## rhombohedral Bi3Se4 (0001)/1:2 ordered perovskite Ba3MgNb2O9 (0001)
r²SCAN+rVV10 results
minimum interfacial distance: 2.68 Å
interfacial dipole: 0.67 eV